| Formula | Space group | Functional | Result |
|---|---|---|---|
| ZnNiCrO4 | Imma, #74 | r2SCAN+U | E_hull 10 meV atom⁻¹; DOS at EF 0.45 per eV per atom; unrenormalized Sommerfeld coefficient γ0 7.42 mJ/(mol K²); ρ 5.62 g/cm3 |
| La2Y3ScTe6 | C2/m, #12 | r2SCAN+rVV10 | E_hull 46 meV atom⁻¹; cohesive energy (E_coh) 4.98 eV atom⁻¹; DOS at EF 0.65 per eV per atom; unrenormalized Sommerfeld coefficient γ0 18.4 mJ/(mol K²); ρ 6.27 g/cm3; DFT+SOC formation energy -1.576 eV atom⁻¹ |
| ZrCrSi | Pnma | r2SCAN meta-GGA | E_hull 25 meV atom⁻¹; cohesive energy (E_coh) 5.25 eV atom⁻¹; DOS at EF 0.58 per eV per atom; unrenormalized Sommerfeld coefficient γ0 4.08 mJ/(mol K²); ρ 5.77 g/cm3 |
| Cu3I4 | P-43m, #215 | r2SCAN+rVV10 | E_hull 0.0 meV atom⁻¹; cohesive energy (E_coh) 2.82 eV atom⁻¹; DOS at EF 0.64 per eV per atom; unrenormalized Sommerfeld coefficient γ0 10.50 mJ/(mol K²); ρ 5.69 g/cm3; DFT+SOC formation energy -0.210 eV atom⁻¹ |
| FePd5As | P4/mmm, #123 | r2SCAN meta-GGA | E_hull 0.0 meV atom⁻¹; cohesive energy (E_coh) 4.31 eV atom⁻¹; DOS at EF 0.26 per eV per atom; unrenormalized Sommerfeld coefficient γ0 4.27 mJ/(mol K²); ρ 10.27 g/cm3 |
| Y3ScIn2 | Cmmm, #65 | r2SCAN meta-GGA | E_hull 72 meV atom⁻¹; cohesive energy (E_coh) 3.96 eV atom⁻¹; DOS at EF 0.74 per eV per atom; unrenormalized Sommerfeld coefficient γ0 10.38 mJ/(mol K²); ρ 5.50 g/cm3 |
| V3Zn | Cmmm | r2SCAN meta-GGA | E_hull 8 meV atom⁻¹; cohesive energy (E_coh) 3.91 eV atom⁻¹; DOS at EF 0.89 per eV per atom; unrenormalized Sommerfeld coefficient γ0 8.44 mJ/(mol K²); ρ 6.77 g/cm3 |
| Y2PO | Pmmn, #59 | r2SCAN meta-GGA | E_hull 55 meV atom⁻¹; cohesive energy (E_coh) 6.11 eV atom⁻¹; DOS at EF 0.30 per eV per atom; unrenormalized Sommerfeld coefficient γ0 2.80 mJ/(mol K²); ρ 4.67 g/cm3 |
| Cu7Ag | C2/m, #12 | r2SCAN meta-GGA | E_hull 56 meV atom⁻¹; cohesive energy (E_coh) 3.71 eV atom⁻¹; DOS at EF 0.28 per eV per atom; unrenormalized Sommerfeld coefficient γ0 5.36 mJ/(mol K²); ρ 9.41 g/cm3 |
| Pd2Ag2AuIn2 | C2/m, #12 | r2SCAN meta-GGA | E_hull 93 meV atom⁻¹; cohesive energy (E_coh) 3.43 eV atom⁻¹; DOS at EF 0.30 per eV per atom; unrenormalized Sommerfeld coefficient γ0 4.90 mJ/(mol K²); ρ 11.42 g/cm3; DFT+SOC formation energy -0.262 eV atom⁻¹ |
| NbWMo4 | Cmmm, #65 | r2SCAN meta-GGA | E_hull 0.0 meV atom⁻¹; cohesive energy (E_coh) 6.23 eV atom⁻¹; DOS at EF 0.46 per eV per atom; unrenormalized Sommerfeld coefficient γ0 6.54 mJ/(mol K²); ρ 11.42 g/cm3; DFT+SOC formation energy -0.068 eV atom⁻¹ |
| ScFeRu2C | P4/mmm, #123 | r2SCAN meta-GGA | E_hull 38 meV atom⁻¹; cohesive energy (E_coh) 6.04 eV atom⁻¹; DOS at EF 0.39 per eV per atom; unrenormalized Sommerfeld coefficient γ0 4.60 mJ/(mol K²); ρ 8.09 g/cm3 |
| La6Al3Se14 | P3, #143 | r2SCAN+rVV10 | E_hull 32 meV atom⁻¹; cohesive energy (E_coh) 5.10 eV atom⁻¹; DOS at EF 0.33 per eV per atom; unrenormalized Sommerfeld coefficient γ0 17.9 mJ/(mol K²); ρ 5.58 g/cm3 |
| Sc8CoNi2 | C2/m, #12 | r2SCAN meta-GGA | E_hull 3 meV atom⁻¹; cohesive energy (E_coh) 4.44 eV atom⁻¹; DOS at EF 0.81 per eV per atom; unrenormalized Sommerfeld coefficient γ0 21.0 mJ/(mol K²); ρ 4.17 g/cm3 |
| Ba3Pd2P2 | Immm | r2SCAN+rVV10 | E_hull 52 meV atom⁻¹; cohesive energy (E_coh) 4.25 eV atom⁻¹; DOS at EF 0.31 per eV per atom; unrenormalized Sommerfeld coefficient γ0 5.11 mJ/(mol K²); ρ 5.95 g/cm3 |
| Ce2Ni3AuSn4 | P-4m2 | r2SCAN meta-GGA | E_hull 30 meV atom⁻¹; cohesive energy (E_coh) 4.39 eV atom⁻¹; DOS at EF 0.55 per eV per atom; unrenormalized Sommerfeld coefficient γ0 13.0 mJ/(mol K²); ρ 9.00 g/cm3; DFT+SOC formation energy -0.557 eV atom⁻¹ |
| Ca2ScPt3Ge4 | P-4m2, #115 | r2SCAN meta-GGA | E_hull 105 meV atom⁻¹; cohesive energy (E_coh) 4.92 eV atom⁻¹; DOS at EF 0.47 per eV per atom; unrenormalized Sommerfeld coefficient γ0 11.2 mJ/(mol K²); ρ 8.50 g/cm3; DFT+SOC formation energy -0.838 eV atom⁻¹ |
| Sc4TeS2 | Cmcm, #63 | r2SCAN meta-GGA | E_hull 26 meV atom⁻¹; cohesive energy (E_coh) 5.06 eV atom⁻¹; DOS at EF 0.60 per eV per atom; unrenormalized Sommerfeld coefficient γ0 9.80 mJ/(mol K²); ρ 4.32 g/cm3; DFT+SOC formation energy -1.583 eV atom⁻¹ |
| Sr2Ni3CuSn4 | P-4m2, #115 | r2SCAN meta-GGA | E_hull 34 meV atom⁻¹; cohesive energy (E_coh) 3.84 eV atom⁻¹; DOS at EF 0.49 per eV per atom; unrenormalized Sommerfeld coefficient γ0 11.6 mJ/(mol K²); ρ 7.04 g/cm3; DFT+SOC formation energy -0.392 eV atom⁻¹ |
| ScRhPdSb | F-43m | r2SCAN meta-GGA | E_hull 114 meV atom⁻¹; cohesive energy (E_coh) 4.85 eV atom⁻¹; DOS at EF 0.51 per eV per atom; unrenormalized Sommerfeld coefficient γ0 4.80 mJ/(mol K²); ρ 9.14 g/cm3; DFT+SOC formation energy -0.813 eV atom⁻¹ |
| Pd3Cu | P6_3/mmc, #194 | r2SCAN meta-GGA | E_hull 20 meV atom⁻¹; cohesive energy (E_coh) 4.09 eV atom⁻¹; DOS at EF 1.09 per eV per atom; unrenormalized Sommerfeld coefficient γ0 10.24 mJ/(mol K²); ρ 11.23 g/cm3 |
| Y2AgO2 | I4/mmm, #139 | r2SCAN meta-GGA | E_hull 41 meV atom⁻¹; cohesive energy (E_coh) 6.00 eV atom⁻¹; DOS at EF 0.17 per eV per atom; unrenormalized Sommerfeld coefficient γ0 2.05 mJ/(mol K²); ρ 5.80 g/cm3 |
| Fe5Pt4 | I4/mmm, #139 | r2SCAN meta-GGA | E_hull 74 meV atom⁻¹; cohesive energy (E_coh) 5.35 eV atom⁻¹; DOS at EF 0.38 per eV per atom; unrenormalized Sommerfeld coefficient γ0 8.10 mJ/(mol K²); ρ 14.13 g/cm3; DFT+SOC formation energy -0.228 eV atom⁻¹ |
| Cu6Au | R-3m, #166 | r2SCAN meta-GGA | E_hull 49 meV atom⁻¹; cohesive energy (E_coh) 3.80 eV atom⁻¹; DOS at EF 0.30 per eV per atom; unrenormalized Sommerfeld coefficient γ0 4.90 mJ/(mol K²); ρ 11.02 g/cm3; DFT+SOC formation energy 0.018 eV atom⁻¹ |
| Y2Zn2In3 | Cmcm, #63 | r2SCAN meta-GGA | E_hull 82 meV atom⁻¹; cohesive energy (E_coh) 3.09 eV atom⁻¹; DOS at EF 0.26 per eV per atom; unrenormalized Sommerfeld coefficient γ0 4.34 mJ/(mol K²); ρ 6.71 g/cm3 |
| Zr6IrBi2 | P-62m, #189 | r2SCAN meta-GGA | E_hull 0.0 meV atom⁻¹; cohesive energy (E_coh) 5.67 eV atom⁻¹; DOS at EF 0.60 per eV per atom; unrenormalized Sommerfeld coefficient γ0 12.78 mJ/(mol K²); ρ 9.44 g/cm3; DFT+SOC formation energy -0.556 eV atom⁻¹ |
| PdTi3S6 | P-31c, #163 | r2SCAN meta-GGA | E_hull 0.0 meV atom⁻¹; cohesive energy (E_coh) 4.97 eV atom⁻¹; DOS at EF 0.29 per eV per atom; unrenormalized Sommerfeld coefficient γ0 6.8 mJ/(mol K²); ρ 4.06 g/cm3 |
| Y2Ni5Zn5 | Pmmm, #47 | r2SCAN meta-GGA | E_hull 36 meV atom⁻¹; cohesive energy (E_coh) 3.60 eV atom⁻¹; DOS at EF 0.54 per eV per atom; unrenormalized Sommerfeld coefficient γ0 15.1 mJ/(mol K²); ρ 7.51 g/cm3 |
| LaRhIrAs2 | P4/nmm, #129 | r2SCAN meta-GGA | E_hull 0.0 meV atom⁻¹; cohesive energy (E_coh) 5.45 eV atom⁻¹; DOS at EF 0.54 per eV per atom; unrenormalized Sommerfeld coefficient γ0 6.35 mJ/(mol K²); ρ 10.33 g/cm3; DFT+SOC formation energy -0.996 eV atom⁻¹ |
| RhPd5Sn2 | Pbam, #55 | r2SCAN meta-GGA | E_hull 43 meV atom⁻¹; cohesive energy (E_coh) 4.48 eV atom⁻¹; DOS at EF 0.74 per eV per atom; unrenormalized Sommerfeld coefficient γ0 14.00 mJ/(mol K²); ρ 11.41 g/cm3; DFT+SOC formation energy -0.419 eV atom⁻¹ |
| Cu5Ge2S7 | Cc, #9 | r2SCAN meta-GGA | E_hull 9 meV atom⁻¹; cohesive energy (E_coh) 3.84 eV atom⁻¹; DOS at EF 0.42 per eV per atom; unrenormalized Sommerfeld coefficient γ0 13.7 mJ/(mol K²); ρ 4.50 g/cm3 |
| La4AsP2Se | P2/m, #10 | r2SCAN+rVV10 | E_hull 0.0 meV atom⁻¹; cohesive energy (E_coh) 5.72 eV atom⁻¹; DOS at EF 0.25 per eV per atom; unrenormalized Sommerfeld coefficient γ0 4.72 mJ/(mol K²); ρ 5.69 g/cm3 |